Q: What does HSE06 give for Y6IrS12 (R-3) (remark: another spin order may be lower)?
A: The magnetic moment is 2.96 μB/formula unit.

Task: estimate the HSE06 result for delafossite LaCuO2.
Answer: magnetic moment 0.00 μB/formula unit

Task: estimate the PBE result for NiPt4Ga3 (Pbam).
Answer: magnetic moment 0.00 μB/formula unit

Q: What does r²SCAN give for Gd2RhIr (Fm-3m)?
A: The magnetic moment is 13.86 μB/formula unit.

Q: What does rSCAN give for Y2CoNi (P4/mmm) (remark: another spin order may be lower)?
A: The magnetic moment is 0.77 μB/formula unit.

Task: estimate the PBE+U result for AgVF6 (P42nm).
Answer: magnetic moment 0.00 μB/formula unit

Q: What does r²SCAN give for V7Mo3Cr2 (I4/mmm)?
A: The magnetic moment is 0.07 μB/formula unit.

Q: What does r²SCAN give for Er3Ni2Ga4 (P-6) (remark: 4f moments left out)?
A: The magnetic moment is 0.00 μB/formula unit.

Q: What does r²SCAN give for MgCrFe2B4 (Pmmm)?
A: The magnetic moment is 0.00 μB/formula unit.

Q: What does optB88-vdW give for WReSe4 (P-6m2)?
A: The magnetic moment is 0.00 μB/formula unit.

Task: estimate the r2SCAN+rVV10 result for GdCr2 (C2).
Answer: magnetic moment 0.00 μB/formula unit

Task: estimate the r²SCAN result for Hg2GeS4 (I-4).
Answer: magnetic moment 0.00 μB/formula unit

Q: What does r²SCAN give for Y4Zr3O12 (R3)?
A: The magnetic moment is 0.00 μB/formula unit.

Q: What does r²SCAN give for Ti2TaZn6 (P6/mmm)?
A: The magnetic moment is 0.00 μB/formula unit.

Q: What does r²SCAN give for Pr3CoC4 (C2/m) (remark: 4f moments left out)?
A: The magnetic moment is 0.00 μB/formula unit.

Q: What does r2SCAN+rVV10 give for Bi4Si3O12 (I-43d)?
A: The magnetic moment is 0.00 μB/formula unit.

Task: estimate the r2SCAN+rVV10 result for PdSbPo (R3).
Answer: magnetic moment 0.00 μB/formula unit

Task: estimate the r²SCAN result for BiU2N2 (I4/mmm).
Answer: magnetic moment 3.07 μB/formula unit

Q: What does LDA give for MnVInB2 (C2/m)?
A: The magnetic moment is 0.00 μB/formula unit.

Task: estimate the r²SCAN result for Sr3TiFeO6 (R-3c).
Answer: magnetic moment 0.00 μB/formula unit

Task: estimate the r²SCAN result for La2Ir2I (P-6m2).
Answer: magnetic moment 0.00 μB/formula unit

Q: What does r²SCAN give for TiRh5Ir4 (P4/mmm)?
A: The magnetic moment is 0.00 μB/formula unit.

Q: What does r2SCAN+U give for VOClF (Cc)?
A: The magnetic moment is 0.00 μB/formula unit.

Task: estimate the PBEsol+SOC result for WMn2Ni (P4/mmm) (remark: another spin order may be lower).
Answer: magnetic moment 1.43 μB/formula unit

Task: estimate the r2SCAN+U result for Mg4WO5 (R-3m) (remark: the magnetic order is undecided).
Answer: magnetic moment 0.00 μB/formula unit

Task: estimate the r²SCAN result for RbBaBi (Pnma).
Answer: magnetic moment 0.00 μB/formula unit

Task: estimate the r²SCAN result for CaAg10Al2 (Fmmm).
Answer: magnetic moment 0.00 μB/formula unit

Task: estimate the r2SCAN+rVV10 result for Tl2CdSiTe4 (I-42m).
Answer: magnetic moment 0.00 μB/formula unit

Q: What does r2SCAN+U give for LiDy4CoO8 (C2/m) (remark: 4f moments left out)?
A: The magnetic moment is 0.00 μB/formula unit.

Q: What does optPBE-vdW give for Ni4Rh (I4/m)?
A: The magnetic moment is 3.49 μB/formula unit.

Task: estimate the HSE06 result for NbRuCoIr (F-43m) (remark: another spin order may be lower).
Answer: magnetic moment 3.26 μB/formula unit

Task: estimate the PBEsol result for 1T-vanadium diselenide.
Answer: magnetic moment 0.71 μB/formula unit